DFT results

Formula; Space group; Method; N(E_F) with SOC [per eV per atom]
Cu2Tl2SeS3; C2, No. 5; r2SCAN meta-GGA; 0.017